Crystal; Space group; Functional; Result
Mn5Pt; P-62m; r²SCAN; unit-cell volume (Z = 1) 67.22 Å³
fluorite-type lanthanum dihydride; Fm-3m; revPBE; unit cell volume (Z = 4) 184.6 Å³